Calculated properties

Calculations on CsH2PO4 in P21/m with AM05 yield a unit-cell volume of 233.9 Å³, a number of formula units Z of 2 and a volume per atom of 14.62 Å³.
Calculations on HfRuC in No. 189 with PBEsol yield a unit-cell volume (9 atoms) of 109.5 Å³.
With LAK, we obtain for fcc Ir a unit-cell volume of 58.20 Å³ and a number of atoms in the cell of 4.
With r²SCAN, we obtain for Ga4Al2As3P3 in P3m1 a unit-cell volume (Z = 1) of 258.3 Å³.
Calculations on CaSc2In3 in P4/mmm with PET-OMAD-S (machine-learned potential) yield a unit-cell volume of 140.2 Å³ and a number of atoms in the cell of 6.
Calculations on BiGaO3 in No. 54 with PBEsol yield a unit-cell volume (20 atoms) of 276.2 Å³.
With CHGNet 0.3.0 (machine-learned potential), we obtain for AgInCuSn in Pmn21 (remark: doubtful: it relaxed to a cell whose proportions differ from the given one's by over 8%) a unit-cell volume (8 atoms) of 167.5 Å³.
With PET-OMAD-S (machine-learned potential), we obtain for La4BiAsPTe in No. 10 a unit-cell volume (8 atoms) of 247.8 Å³ and a volume per atom of 30.97 Å³.
With r2SCAN+rVV10, we obtain for Al4Si4Te3Se in No. 6 a unit-cell volume of 315.5 Å³ and a number of formula units Z of 1.
Calculations on MoPtS4 in P-6m2 with PBE+D3(BJ) yield a unit-cell volume of 107.3 Å³ and a number of formula units Z of 1.
Calculations on Ag2TiO3 in No. 173 with r2SCAN+U yield a unit-cell volume of 318.5 Å³, a number of formula units Z of 4 and a volume per atom of 13.27 Å³.
Calculations on BaSrHfTiO6 in No. 216 with MACE-MPA-0 (machine-learned potential) yield a unit-cell volume of 543.3 Å³ and a number of formula units Z of 4.